## PbFCl-type neodymium oxychloride, Cl self-interstitial (Cl(i)), optimal growth conditions for forming the defect
r²SCAN with HSE06 band edges results
formation energy with Fermi level in mid gap: 2.79 eV

## silicon (Si), Ta interstitial (Ta(i)), optimal growth conditions for forming the defect
r²SCAN with HSE06 band edges results
formation energy with Fermi level in mid gap: 4.28 eV

## In3GaO6 [Ia-3], F dopant on an O site (F(O)), optimal growth conditions for forming the defect
r²SCAN with HSE06 band edges results
remark: further charges may be stable
formation energy with Fermi level in mid gap: -1.42 eV

## SrCa3Te4 [Cmmm], Sr vacancy (V(Sr)), optimal growth conditions for forming the defect
r²SCAN+rVV10 with HSE06 band edges results
formation energy with Fermi level in mid gap: 0.77 eV

## SrCuSbOSe2 [P2_1/m], F dopant on a Se site (F(Se)), 2e site at (0.58, 0.25, 0.71), most favorable growth conditions for the defect
r²SCAN with HSE06 band edges results
formation energy with Fermi level in mid gap: 1.70 eV

## Ag2HgGeTe2S2 [C2], S vacancy (V(S)), optimal growth conditions for forming the defect
r²SCAN+rVV10 with HSE06 band edges results
remark: further charges may be stable
formation energy with Fermi level in mid gap: 0.86 eV

## Al3BC3 [P6_3cm], C self-interstitial (C(i)), optimal growth conditions for forming the defect
r²SCAN with HSE06 band edges results
formation energy with Fermi level in mid gap: 4.58 eV

## AgCdInS3 [Cm], N dopant on a S site (N(S)), Wyck. 2a, frac. coords. 0.17 0 0.91, most defect-favoring growth limit
r²SCAN+rVV10 with HSE06 band edges results
remark: further charges may be stable
formation energy with Fermi level in mid gap: 3.41 eV

## Ga2SiSe [I-42d], Si on Se's site, in the growth that favours it most
r²SCAN with HSE06 band edges results
formation energy with Fermi level in mid gap: 0.80 eV

## BaZnSnS4 [Fdd2], Sb dopant on a Sn site (Sb(Sn)), 16b lattice site, (x, y, z) = (0.11, 0.38, 0.75), growth limit where this defect forms most easily
r²SCAN+rVV10 with HSE06 band edges results
formation energy with Fermi level in mid gap: 0.84 eV

## PtSnSe [Pca2_1], I dopant on a Se site (I(Se)), optimal growth conditions for forming the defect
r²SCAN with HSE06 band edges results
remark: further charges may be stable
formation energy with Fermi level in mid gap: 1.40 eV

## MgHgCd2S4 [I-42m], Hg vacancy (V(Hg)), optimal growth conditions for forming the defect
r²SCAN+rVV10 with HSE06 band edges results
remark: further charges may be stable
formation energy with Fermi level in mid gap: 2.29 eV

## HoAsO4 [I41/amd], Cl on O's site, in the growth that favours it most
r²SCAN with HSE06 band edges results
formation energy with Fermi level in mid gap: 2.30 eV

## 2H-molybdenum diselenide, W dopant on a Mo site (W(Mo)), optimal growth conditions for forming the defect
r²SCAN+rVV10 with HSE06 band edges results
remark: further charges may be stable; The perfect crystal gains by a distortion that a defect or a carrier set off in another calculation, so it is probably unstable at 0 K, and these numbers are for the undistorted form
formation energy with Fermi level in mid gap: 0.05 eV

## Al4SbAs3 [P-43m], Sb-on-As antisite (Sb(As)), optimal growth conditions for forming the defect
r²SCAN+rVV10 with HSE06 band edges results
formation energy with Fermi level in mid gap: 0.07 eV

## Sr3TeS2 [Immm], S-on-Te antisite (S(Te)), optimal growth conditions for forming the defect
r²SCAN+rVV10 with HSE06 band edges results
remark: Its formation energy is below zero at every Fermi level, so either the crystal takes up this defect in bulk, or a competing phase that would limit it isn't listed
formation energy with Fermi level in mid gap: -0.14 eV

## KZn2(BO3)Cl2 [R32], F dopant on an O site (F(O)), optimal growth conditions for forming the defect
r²SCAN with HSE06 band edges results
formation energy with Fermi level in mid gap: 0.72 eV

## CsTmS2 [R-3m], Cs-on-Tm antisite (Cs(Tm)), optimal growth conditions for forming the defect
r²SCAN+rVV10 with HSE06 band edges results
remark: further charges may be stable
formation energy with Fermi level in mid gap: 2.53 eV

## Ca3AlP3 [Pnma], P self-interstitial (P(i)), optimal growth conditions for forming the defect
r²SCAN with HSE06 band edges results
remark: further charges may be stable
formation energy with Fermi level in mid gap: 1.82 eV

## ScInTe3 [Cmc2_1], Sc vacancy (V(Sc)), optimal growth conditions for forming the defect
r²SCAN+rVV10 with HSE06 band edges results
remark: further charges may be stable
formation energy with Fermi level in mid gap: 1.30 eV

## rhombohedral perovskite lanthanum gallate, Si dopant on a Ga site (Si(Ga)), optimal growth conditions for forming the defect
r²SCAN with HSE06 band edges results
remark: further charges may be stable
formation energy with Fermi level in mid gap: 0.43 eV

## BaZn(CO3)F2 [P6_3/m], Ba vacancy (V(Ba)), optimal growth conditions for forming the defect
r²SCAN with HSE06 band edges results
formation energy with Fermi level in mid gap: 0.12 eV

## ZnWN2 [P63/mmc], interstitial H, in the growth that favours it most
r²SCAN with HSE06 band edges results
formation energy with Fermi level in mid gap: 2.79 eV

## Ba2Sc2(B2O5)(BO3)2 [C2/c], O vacancy, site 8f at 0.01 0.22 1.0, in the growth that favours it most
r²SCAN with HSE06 band edges results
remark: further charges may be stable
formation energy with Fermi level in mid gap: 0.45 eV